First-principles data

Q: What does DFT (r2SCAN) give for BaTiN2 (P4/nmm, no. 129)?
A: The rms displacement along one axis at 298 K (Ba) is 0.087 Å, the rms displacement along one axis at 298 K (Ti) is 0.063 Å and the rms displacement along one axis at 298 K (N) is 0.085 Å.

Q: What does r2SCAN+U give for Li2CoMn3O8 (R-3m, no. 166)?
A: The density is 4.36 g/cm³.

Q: What does hybrid DFT (HSE06) give for the (100) facet of Cs2AsF5 (I4mm, no. 107) (16.5 Å film)?
A: The calculated band gap is 5.83 eV.

Q: What does r2SCAN on a learned potential's paths give for Cu migration by the interstitial mechanism in CaYCuTe2S (Cmcm) (charge: 1, path: the easiest that leads in all three directions)?
A: The migration barrier in all three directions is 1.20 eV.

Q: What does DFT (r2SCAN) give for Mg2ScPN4 (Pmn21)?
A: The highest polar longitudinal frequency is 978 cm-1.

Q: What does r2SCAN with HSE06 band edges give for a H interstitial defect (H_i) in Mg2SiO4 (P-3m1, no. 164) (in the growth that favours it most)?
A: The formation energy with Fermi level at valence band top (charge +1) is -1.75 eV and the formation energy with Fermi level at valence band top (charge -1) is 7.73 eV.

Q: What does r2SCAN+rVV10 give for RhBr3 (C2/m, no. 12)?
A: The rms displacement along one axis at 0 K (Rh) is 0.036 Å and the rms displacement along one axis at 0 K (Br) is 0.046 Å.

Task: estimate the r2SCAN+rVV10 result for K3La2ScS6 (C2/m, no. 12).
Answer: volume 26.7 Å³ per atom